[r²SCAN with HSE06 band edges] Sm2O2(CN2) (space group P-3m1), S on N's site (remark: further charges may be stable): zero phonon line (hole capture at charge 0) = 2.92 eV, relaxation energy (hole capture at charge 0) = 1.87 eV, mean phonon energy (hole capture at charge 0) = 68 meV, lower bound on the Huang Rhys factor (hole capture at charge 0) = 27.4, classical barrier to nonradiative capture (hole capture at charge 0) = 0.15 eV, emission peak if radiative (hole capture at charge 0) = 1.05 eV
[r²SCAN+rVV10 with HSE06 band edges] chalcopyrite LiAlTe2, nitrogen incorporated on the tellurium sublattice (N_Te) (remark: further charges may be stable): zero phonon line (electron capture at charge 0) = 2.50 eV, relaxation energy (electron capture at charge 0) = 0.63 eV, mean phonon energy (electron capture at charge 0) = 27 meV, lower bound on the Huang Rhys factor (electron capture at charge 0) = 23.5, classical barrier to nonradiative capture (electron capture at charge 0) = 1.41 eV, emission peak if radiative (electron capture at charge 0) = 1.88 eV
[r²SCAN with HSE06 band edges] Cu2Ga2Se3S (space group C2), Pm on Cu's site (remark: further charges may be stable): zero phonon line (hole capture at charge 0) = 1.20 eV, relaxation energy (hole capture at charge 0) = 0.47 eV, mean phonon energy (hole capture at charge 0) = 20 meV, lower bound on the Huang Rhys factor (hole capture at charge 0) = 23.0, classical barrier to nonradiative capture (hole capture at charge 0) = 0.29 eV, emission peak if radiative (hole capture at charge 0) = 0.73 eV
[r²SCAN+rVV10 with HSE06 band edges] NaCl-type SrTe, yttrium incorporated on the strontium sublattice (Y_Sr) (remark: further charges may be stable): zero phonon line (hole capture at charge 0) = 2.30 eV
[r²SCAN with HSE06 band edges] B3 ZnO, nitrogen incorporated on the oxygen sublattice (N_O) (remark: further charges may be stable): zero phonon line (hole capture at charge -1) = 1.69 eV, relaxation energy (hole capture at charge -1) = 0.38 eV, mean phonon energy (hole capture at charge -1) = 44 meV, lower bound on the Huang Rhys factor (hole capture at charge -1) = 8.7, classical barrier to nonradiative capture (hole capture at charge -1) = 1.10 eV, emission peak if radiative (hole capture at charge -1) = 1.30 eV
[r²SCAN+rVV10 with HSE06 band edges] Al2TeSe2 (space group I41md), F on Se's site: zero phonon line (electron capture at charge 0) = 1.81 eV, relaxation energy (electron capture at charge 0) = 1.56 eV
[r²SCAN with HSE06 band edges] NaBS2 (space group R-3c), Na vacancy (remark: further charges may be stable): zero phonon line (electron capture at charge 0) = 2.80 eV, relaxation energy (electron capture at charge 0) = 0.60 eV, mean phonon energy (electron capture at charge 0) = 52 meV, classical barrier to nonradiative capture (electron capture at charge 0) = 2.04 eV, emission peak if radiative (electron capture at charge 0) = 2.20 eV, emission width at 300 K (electron capture at charge 0) = 0.47 eV
[HSE06] B-Ta2O5 (space group C2/c, #15), gallium incorporated on the tantalum sublattice (Ga_Ta) (remark: further charges may be stable): zero phonon line (electron capture at charge -1) = 3.42 eV, relaxation energy (electron capture at charge -1) = 1.79 eV, mean phonon energy (electron capture at charge -1) = 50 meV, lower bound on the Huang Rhys factor (electron capture at charge -1) = 35.5, classical barrier to nonradiative capture (electron capture at charge -1) = 0.37 eV, emission peak if radiative (electron capture at charge -1) = 1.63 eV
[r²SCAN with HSE06 band edges] rhombohedral perovskite LaAlO3, chromium incorporated on the aluminum sublattice (Cr_Al): zero phonon line (electron capture at charge +1) = 3.49 eV, relaxation energy (electron capture at charge +1) = 0.84 eV, mean phonon energy (electron capture at charge +1) = 84 meV, lower bound on the Huang Rhys factor (electron capture at charge +1) = 10.0, classical barrier to nonradiative capture (electron capture at charge +1) = 2.10 eV, emission peak if radiative (electron capture at charge +1) = 2.65 eV
[r²SCAN+rVV10 with HSE06 band edges] gallium aluminum antimonide (GaAl3Sb4) (space group P-43m, #215), antimony-on-gallium antisite (Sb_Ga) (remark: further charges may be stable): zero phonon line (electron capture at charge +2) = 0.74 eV, relaxation energy (electron capture at charge +2) = 0.09 eV, emission peak if radiative (electron capture at charge +2) = 0.65 eV, emission width at 300 K (electron capture at charge +2) = 0.16 eV
[r²SCAN+rVV10 with HSE06 band edges] alpha-BeI2, gallium incorporated on the beryllium sublattice (Ga_Be): zero phonon line (electron capture at charge 0) = 2.45 eV, relaxation energy (electron capture at charge 0) = 1.11 eV, emission peak if radiative (electron capture at charge 0) = 1.34 eV, emission width at 300 K (electron capture at charge 0) = 0.57 eV
[r²SCAN with HSE06 band edges] Pr2(HPO3)3·H2O (space group P2_1/c, #14), hafnium incorporated on the praseodymium sublattice (Hf_Pr), site 4e at 0.09 0.21 0.46: zero phonon line (hole capture at charge -3) = 5.73 eV, relaxation energy (hole capture at charge -3) = 1.33 eV, mean phonon energy (hole capture at charge -3) = 91 meV, classical barrier to nonradiative capture (hole capture at charge -3) = 3.63 eV, emission peak if radiative (hole capture at charge -3) = 4.40 eV, emission width at 300 K (hole capture at charge -3) = 0.84 eV
[r²SCAN with HSE06 band edges] cadmium zinc selenide (CdZn7Se8) (space group F-43m, #216), vacancy on the selenium sublattice (V_Se), site 16e at 0.87 0.87 0.87 (remark: further charges may be stable): zero phonon line (hole capture at charge +1) = 1.32 eV, relaxation energy (hole capture at charge +1) = 1.04 eV, mean phonon energy (hole capture at charge +1) = 10 meV, lower bound on the Huang Rhys factor (hole capture at charge +1) = 99.9, classical barrier to nonradiative capture (hole capture at charge +1) = 0.02 eV
[r²SCAN with HSE06 band edges] TbSF (space group P4/nmm), Mg on Tb's site (remark: further charges may be stable): zero phonon line (electron capture at charge 0) = 1.73 eV, relaxation energy (electron capture at charge 0) = 0.78 eV, mean phonon energy (electron capture at charge 0) = 25 meV, lower bound on the Huang Rhys factor (electron capture at charge 0) = 31.5, classical barrier to nonradiative capture (electron capture at charge 0) = 0.29 eV, emission peak if radiative (electron capture at charge 0) = 0.95 eV
[r²SCAN with HSE06 band edges] strontium titanium oxide (SrTiO3) (space group R-3c, #167), titanium-on-strontium antisite (Ti_Sr) (remark: further charges may be stable; By its imaginary polar vibration the perfect crystal would distort at 0 K, and these numbers are for the undistorted form): zero phonon line (hole capture at charge +1) = 2.70 eV, relaxation energy (hole capture at charge +1) = 0.85 eV, mean phonon energy (hole capture at charge +1) = 66 meV, lower bound on the Huang Rhys factor (hole capture at charge +1) = 13.0, classical barrier to nonradiative capture (hole capture at charge +1) = 1.00 eV, emission peak if radiative (hole capture at charge +1) = 1.85 eV
[r²SCAN with HSE06 band edges] calcium tantalum oxide (Ca2Ta2O7) (space group C2/m, #12), chlorine incorporated on the oxygen sublattice (Cl_O), site 8j at 0.23 0.16 0.21: zero phonon line (hole capture at charge 0) = 4.30 eV, relaxation energy (hole capture at charge 0) = 1.30 eV, mean phonon energy (hole capture at charge 0) = 58 meV, lower bound on the Huang Rhys factor (hole capture at charge 0) = 22.3, classical barrier to nonradiative capture (hole capture at charge 0) = 1.73 eV, emission peak if radiative (hole capture at charge 0) = 3.00 eV
[r²SCAN with HSE06 band edges] CaMg3SiN4 (space group I4_1/a, #88), oxygen incorporated on the nitrogen sublattice (O_N), site 16f at 0.09 0.42 0.18: zero phonon line (hole capture at charge 0) = 3.37 eV, relaxation energy (hole capture at charge 0) = 1.17 eV, mean phonon energy (hole capture at charge 0) = 58 meV, lower bound on the Huang Rhys factor (hole capture at charge 0) = 20.1, emission peak if radiative (hole capture at charge 0) = 2.20 eV
[r²SCAN with HSE06 band edges] bismuth tantalum oxide (BiTa7O19) (space group P-6c2, #188), tin incorporated on the bismuth sublattice (Sn_Bi): zero phonon line (electron capture at charge 0) = 2.41 eV, relaxation energy (electron capture at charge 0) = 1.09 eV, mean phonon energy (electron capture at charge 0) = 56 meV, classical barrier to nonradiative capture (electron capture at charge 0) = 0.40 eV, emission peak if radiative (electron capture at charge 0) = 1.32 eV, emission width at 300 K (electron capture at charge 0) = 0.65 eV
[r²SCAN with HSE06 band edges] beta-Si3N4 (space group P63/m), Au on Si's site: zero phonon line (electron capture at charge -1) = 3.16 eV, relaxation energy (electron capture at charge -1) = 0.63 eV, mean phonon energy (electron capture at charge -1) = 92 meV, classical barrier to nonradiative capture (electron capture at charge -1) = 2.54 eV, emission peak if radiative (electron capture at charge -1) = 2.53 eV, emission width at 300 K (electron capture at charge -1) = 0.58 eV
[HSE06] triclinic Mg2V2O7, vacancy on the oxygen sublattice (v_O), site 2i at 0.32 0.26 0.23 (remark: further charges may be stable): zero phonon line (hole capture at charge +1) = 2.44 eV, relaxation energy (hole capture at charge +1) = 1.50 eV, mean phonon energy (hole capture at charge +1) = 86 meV, lower bound on the Huang Rhys factor (hole capture at charge +1) = 17.4, emission peak if radiative (hole capture at charge +1) = 0.94 eV, emission width at 300 K (hole capture at charge +1) = 0.88 eV
[r²SCAN+rVV10 with HSE06 band edges] GeO (space group Pca2_1, #29), nickel incorporated on the germanium sublattice (Ni_Ge): zero phonon line (hole capture at charge -2) = 1.38 eV, relaxation energy (hole capture at charge -2) = 0.51 eV, mean phonon energy (hole capture at charge -2) = 49 meV, lower bound on the Huang Rhys factor (hole capture at charge -2) = 10.5, classical barrier to nonradiative capture (hole capture at charge -2) = 0.37 eV, emission peak if radiative (hole capture at charge -2) = 0.87 eV
[r²SCAN with HSE06 band edges] potassium niobium sulfide (KNbS2) (space group P6_3/mmc, #194), fluorine incorporated on the sulfur sublattice (F_S): zero phonon line (electron capture at charge +1) = 0.86 eV, relaxation energy (electron capture at charge +1) = 0.46 eV, mean phonon energy (electron capture at charge +1) = 18 meV, lower bound on the Huang Rhys factor (electron capture at charge +1) = 25.8, classical barrier to nonradiative capture (electron capture at charge +1) = 0.08 eV, emission peak if radiative (electron capture at charge +1) = 0.40 eV
[r²SCAN with HSE06 band edges] beta-MgMoO4 (space group C2/m, #12), iron incorporated on the magnesium sublattice (Fe_Mg), site 4i at 0.2 0 0.36: zero phonon line (hole capture at charge 0) = 2.93 eV, relaxation energy (hole capture at charge 0) = 0.62 eV, mean phonon energy (hole capture at charge 0) = 93 meV, lower bound on the Huang Rhys factor (hole capture at charge 0) = 6.7, emission peak if radiative (hole capture at charge 0) = 2.31 eV
[r²SCAN with HSE06 band edges] ullmannite-type IrSbSe, vacancy on the antimony sublattice (V_Sb) (remark: further charges may be stable): zero phonon line (hole capture at charge -1) = 1.03 eV, relaxation energy (hole capture at charge -1) = 0.07 eV, emission peak if radiative (hole capture at charge -1) = 0.97 eV, emission width at 300 K (hole capture at charge -1) = 0.14 eV
[r²SCAN with HSE06 band edges] strontium gold oxide (SrAu2O4) (space group I4_1/a, #88), gold-on-strontium antisite (Au_Sr): zero phonon line (hole capture at charge -1) = 2.00 eV, relaxation energy (hole capture at charge -1) = 0.24 eV, mean phonon energy (hole capture at charge -1) = 31 meV, emission peak if radiative (hole capture at charge -1) = 1.77 eV
[r²SCAN+rVV10 with HSE06 band edges] h-BN (space group P63/mmc), interstitial Ta: zero phonon line (hole capture at charge 0) = 2.98 eV, relaxation energy (hole capture at charge 0) = 0.49 eV, mean phonon energy (hole capture at charge 0) = 104 meV, lower bound on the Huang Rhys factor (hole capture at charge 0) = 4.7, classical barrier to nonradiative capture (hole capture at charge 0) = 3.16 eV, emission peak if radiative (hole capture at charge 0) = 2.49 eV
[r²SCAN+rVV10 with HSE06 band edges] magnesium mercury selenide (Mg3HgSe4) (space group P-43m, #215), selenium-on-mercury antisite (Se_Hg) (remark: further charges may be stable): zero phonon line (electron capture at charge +1) = 1.53 eV, relaxation energy (electron capture at charge +1) = 0.69 eV, mean phonon energy (electron capture at charge +1) = 24 meV, classical barrier to nonradiative capture (electron capture at charge +1) = 0.26 eV, emission peak if radiative (electron capture at charge +1) = 0.84 eV, emission width at 300 K (electron capture at charge +1) = 0.46 eV
[r²SCAN with HSE06 band edges] Sr3GeO5 (space group P4/ncc, #130), vacancy on the strontium sublattice (V_Sr), site 8f at 0.06 0.94 0.25: zero phonon line (electron capture at charge -1) = 3.31 eV, relaxation energy (electron capture at charge -1) = 0.76 eV, mean phonon energy (electron capture at charge -1) = 40 meV, lower bound on the Huang Rhys factor (electron capture at charge -1) = 19.2, classical barrier to nonradiative capture (electron capture at charge -1) = 2.13 eV, emission peak if radiative (electron capture at charge -1) = 2.55 eV
[r²SCAN with HSE06 band edges] Bi3(TeO6)(BO3) (space group P63), Sn on Bi's site: zero phonon line (hole capture at charge -1) = 2.19 eV, relaxation energy (hole capture at charge -1) = 1.08 eV, mean phonon energy (hole capture at charge -1) = 50 meV, lower bound on the Huang Rhys factor (hole capture at charge -1) = 21.5, classical barrier to nonradiative capture (hole capture at charge -1) = 0.29 eV, emission peak if radiative (hole capture at charge -1) = 1.12 eV
[r²SCAN+rVV10 with HSE06 band edges] Cd3SeS2 (space group Fdd2, #43), vacancy on the cadmium sublattice (V_Cd), site 16b at 0.01 0.08 0.5 (remark: further charges may be stable): zero phonon line (electron capture at charge -1) = 0.80 eV, relaxation energy (electron capture at charge -1) = 0.53 eV, mean phonon energy (electron capture at charge -1) = 16 meV, lower bound on the Huang Rhys factor (electron capture at charge -1) = 33.5, classical barrier to nonradiative capture (electron capture at charge -1) = 0.03 eV
[r²SCAN with HSE06 band edges] barium titanium oxide (BaTi5O11) (space group P2_1/c, #14), vacancy on the barium sublattice (V_Ba) (remark: further charges may be stable): zero phonon line (electron capture at charge +2) = 2.88 eV, relaxation energy (electron capture at charge +2) = 1.87 eV, emission width at 300 K (electron capture at charge +2) = 0.89 eV
[r²SCAN with HSE06 band edges] tungsten oxide (WO3) (space group P2_1/c, #14), tin incorporated on the tungsten sublattice (Sn_W): zero phonon line (electron capture at charge -1) = 1.94 eV